* ordered BeTe0.75Se0.25 (No. 115), T/K = 300: r2SCAN meta-GGA lattice thermal conductivity 40 W/(m·K), lattice thermal conductivity κ_l in the absence of isotopic disorder 55 W/(m·K), lattice thermal conductivity of a polycrystal with 100 nm grains 16 W/(m·K), lattice component of thermal diffusivity 25 mm²/s, isochoric heat capacity per unit volume 1.61 MJ/(m³ K), heat-capacity-weighted anharmonic linewidth-to-frequency ratio in percent 0.35